Simulation summary

Task: estimate the vdW-DF2 result for ordered Hg0.6Zn0.4Se (Cm) (under uniaxial strain of +1% in the [100] direction).
Answer: atomic volume 31 Å3/atom

Task: estimate the r2SCAN meta-GGA result for Pb substituting for Al in ScInAl2N4 (C2/m) (1 in 8).
Answer: substitution energy E_sub 7.2 eV